Ta2W4C5N (space group Cm) was studied in r2SCAN, where its unit-cell volume equals 257.3 Å³ and its number of formula units Z equals 2.
Ba2SnAs2 (space group P4/mbm, tetragonal) was studied in r²SCAN+rVV10, where its unit cell volume (10 atoms) equals 305.9 Å³ and its volume per atom equals 30.59 Å³.
CoPtCu4 (space group P-3m1, trigonal) was studied in r2SCAN, where its volume of the unit cell (Z = 1) equals 73.80 Å³.
Within rVV10, N2IBrCl2 (space group P-1, triclinic) is found to have a unit-cell volume of 342.4 Å³ and a number of formula units Z of 2.
CaNiAsH2 (space group P6_3/mmc, hexagonal) was studied in r2SCAN, where its volume of the unit cell (10 atoms) equals 119.3 Å³.
InBSF4 (space group F-43m) was studied in PET-MAD-S 1.6 (machine-learned potential), where its conventional cell volume equals 353.3 Å³, its number of formula units Z equals 4 and its volume per atom equals 12.62 Å³.
wolframite-type MgWO4 (space group P2/c) was studied in vdW-DF2, where its volume of the conventional unit cell (Z = 2) equals 139.8 Å³.
Within PBEsol, CuVN2 (space group R-3m) is found to have a unit cell volume (hexagonal axes, 12 atoms) of 107.0 Å³ and a volume per atom of 8.913 Å³.
Within r²SCAN+rVV10, Pb2PtI6 (space group P2_1/c, monoclinic) is found to have a unit cell volume of 642.8 Å³, a number of formula units Z of 2 and a volume per atom of 35.71 Å³.
Within r²SCAN+U, Co2VO4 (space group I4_1/amd, tetragonal) is found to have a conventional cell volume of 293.7 Å³, a number of formula units Z of 4 and a volume per atom of 10.49 Å³.
Within PBEsol, dicesium oxide (Cs2O) (space group Pnma, orthorhombic) is found to have a conventional cell volume of 358.0 Å³, a number of formula units Z of 4 and a volume per atom of 29.84 Å³.
Within PET-OMat-S (machine-learned potential), PdAuIn2 (space group Fm-3m, cubic) is found to have a conventional cell volume (16 atoms) of 310.3 Å³.
ScAgC2 (space group P4/nmm, tetragonal) was studied in PET-MAD-S 1.6 (machine-learned potential), where its conventional cell volume (8 atoms) equals 102.9 Å³ and its volume per atom equals 12.86 Å³.
Cu15Nb2V3S20 (space group P-42m, tetragonal) was studied in r2SCAN, where its unit-cell volume equals 796.4 Å³ and its number of atoms in the cell equals 40.
Pb4V2O4(Se2O5)(SeO3)4 (space group Fdd2) was studied in revPBE (remark: it relaxed far from the starting structure), where its volume of the unit cell equals 5259 Å³ and its number of atoms in the cell equals 264.
Within WC, MgZnO2 (space group R-3m, rhombohedral) is found to have a cell volume V (hexagonal axes) of 114.8 Å³ and a number of formula units Z of 3.
Y2C3Sb (space group R-3m, rhombohedral) was studied in r²SCAN+rVV10, where its unit-cell volume (hexagonal axes) equals 350.3 Å³, its number of formula units Z equals 3 and its volume per atom equals 19.46 Å³.
SrZn2 (space group P6/mmm) was studied in r2SCAN, where its conventional cell volume equals 75.00 Å³ and its number of formula units Z equals 1.
Within r2SCAN, Gd4CN2Se (space group R-3m, rhombohedral) is found to have a volume of the conventional unit cell (hexagonal axes) of 434.9 Å³, a number of atoms in the cell of 24 and a volume per atom of 18.12 Å³.
Within r²SCAN+rVV10, Rb2AgTaS4 (space group Fddd, orthorhombic) is found to have a volume of the conventional unit cell (64 atoms) of 1855 Å³ and a volume per atom of 28.98 Å³.
Within r²SCAN+rVV10, ScTa2O6Br (space group Cmcm, orthorhombic) is found to have a unit-cell volume (40 atoms) of 596.4 Å³.
La2Ag4ZnAl (space group R-3m, rhombohedral) was studied in PBE, where its cell volume V (hexagonal axes) equals 548.2 Å³, its number of formula units Z equals 3 and its volume per atom equals 22.84 Å³.
Within GFN1-xTB (tight binding), Pb6Zn2Se3Te5 (space group Amm2, orthorhombic) is found to have a cell volume V of 877.9 Å³ and a number of atoms in the cell of 32.
Within r2SCAN, Nb4Al3C6 (space group P63/mmc) is found to have a volume of the unit cell of 291.5 Å³ and a number of atoms in the cell of 26.
Na2PdC2 (space group P-3m1, trigonal) was studied in rSCAN, where its unit cell volume equals 89.41 Å³ and its number of atoms in the cell equals 5.
Pb5HgS6 (space group P-6m2, hexagonal) was studied in PET-OMat-S (machine-learned potential), where its unit-cell volume (Z = 1) equals 383.9 Å³.
Ga3PAs2 (space group I-4m2, tetragonal) was studied in WC, where its unit cell volume equals 266.2 Å³, its number of atoms in the cell equals 12 and its volume per atom equals 22.18 Å³.
Within r²SCAN+rVV10, NaTlSe2 (space group I4/mcm, tetragonal) is found to have a volume of the conventional unit cell of 408.8 Å³ and a number of formula units Z of 4.
Within LDA, gallium(III) antimonide (GaSb) is found to have a cell volume V of 221.3 Å³ and a number of atoms in the cell of 8.
Cd2Al2S2Se3 (space group P-3m1, trigonal) was studied in rVV10, where its conventional cell volume equals 217.2 Å³ and its number of formula units Z equals 1.
Within PBEsol, TaMo2N3 (space group R32, rhombohedral) is found to have a unit-cell volume (hexagonal axes) of 182.7 Å³ and a number of atoms in the cell of 18.
Within PBE, Mg2CdZnO4 (space group P3m1, trigonal) is found to have a volume of the conventional unit cell of 106.8 Å³, a number of formula units Z of 1 and a volume per atom of 13.35 Å³.